Computed values

La2MgAs2 (P4/mbm)
functional: r2SCAN+rVV10
DOS at EF: 0.12 per eV per atom

ordered In0.5Ga0.5P (P3m1)
functional: hybrid DFT (HSE06)
calculated energy gap: 1.5 eV
measured: In0.5Ga0.5P (alloy, F-43m): band gap = 1.9 eV (298 K, direct, random alloy (disordered Ga/In))

TiVSnS6 (R3)
functional: rev-vdW-DF2
ΔEf: -0.9 eV/atom

In7Ga2Sn2 (C2/m)
functional: DFT (r2SCAN)
DOS(EF) (with SOC): 0.41 per eV per atom